Computed values

CaCu₂Ge₂ (I4/mmm)
functional: DFT-r2SCAN
magnetic moment per formula unit: 0.00 μB

BaNi₄Ge (Cmmm)
functional: DFT-r2SCAN
magnetic moment per formula unit: 0.00 μB

UCuP₂ (I4/mmm)
functional: HISS
magnetic moment per formula unit: 1.98 μB

CuMnSe₂ (P4̄m2)
functional: DFT-r2SCAN
magnetic moment per formula unit: 4.0 μB

tetragonal AgInS₂
functional: DFT-r2SCAN
magnetic moment per formula unit: 0.00 μB

CrPt₄ (I4/m)
functional: PBEsol+SOC
remark: not the ground state
magnetic moment per formula unit: 2.25 μB

ZrTiPbO₂ (Cmcm)
functional: TM
remark: another spin order may be lower
magnetic moment per formula unit: 0.86 μB

TlTe (P6̄2m)
functional: r²SCAN+rVV10
magnetic moment per formula unit: 0.00 μB

FeP (I4/mmm)
functional: LDA+U
magnetic moment per formula unit: 0.00 μB

K₄Co₇O₁₆ (P2₁)
functional: r²SCAN+rVV10
remark: another spin order may be lower
magnetic moment per formula unit: 11.00 μB

ZrCrAl6 (P4/mmm)
functional: LDA (VWN)
magnetic moment per formula unit: 1.38 μB

CaCu5-type YNi₅
functional: RPBE
magnetic moment per formula unit: 1.53 μB